Task: estimate the PET-OMat, harmonic, at constant volume, on a structure that the potential relaxed and DFT didn't result for Sm3Hg5 (Cmcm).
Answer: harmonic heat capacity at 298 K by a learned potential 197.6 J/(mol K)

Task: estimate the a learned potential, harmonic, at constant volume, on a structure that the potential relaxed and DFT didn't result for KLiAl2B2O7 (P312).
Answer: harmonic heat capacity at 298 K by a learned potential 204 J/(mol K)

Q: What does a learned potential, harmonic, at constant volume, on a structure that the potential relaxed and DFT didn't give for KNaSe (P4/nmm) (element: K)?
A: The harmonic heat capacity at 298 K by a learned potential is 72.3 J/(mol K).

Q: What does a learned potential, harmonic, at constant volume, on a structure that the potential relaxed and DFT didn't give for Y22Al23B18 (P-3m1)?
A: The harmonic heat capacity at 298 K by a learned potential is 1304 J/(mol K).